Task: estimate the GGA-PBEsol result for PdSrO$_3$ (P6$_3$/mmc).
Answer: volume 13.3 Å3/atom